## La2PtP2 (P63/mmc)
r2SCAN meta-GGA results
theoretical bandgap: 0.00 eV

## BSe (R3m), freestanding sheet, number of layers: 4
r²SCAN+D3(BJ) results
energy of cleavage: 0.31 J m-2

## CoRh4Pt5 (Pmmm)
r2SCAN meta-GGA results
formation energy from the elements: -0.04 eV per atom

## Hf2Co3Si (hafnium cobalt silicide) (P63/mmc)
r2SCAN meta-GGA results
density of states at the Fermi level: 0.73 per eV per atom

## IrSnS4 (iridium tin sulfide) (C2/m), freestanding sheet, 1 layer thick
rVV10 results
energy of cleavage: 0.47 J m-2

## rock-salt TiN (Fm-3m)
r2SCAN meta-GGA results
work of adhesion W_ad on Ni(111) (r2SCAN): 2.02 J m-2
specific interfacial energy in contact with nickel (111) using the r2SCAN functional: 1.60 J m-2
ratio of work of adhesion to work of cohesion for the interface with Ni(111) (DFT-r2SCAN): 0.48

## CsAuP (cesium gold phosphide) (Cmce)
r²SCAN+rVV10 results
mean Bader charge on cesium atoms: 0.76 e
mean Bader charge on gold atoms: -0.38 e
mean Bader charge on phosphorus atoms: -0.38 e

## In2CF2 (R-3m)
r²SCAN+D3(BJ) results
cell volume per atom: 14.1 Å³ per atom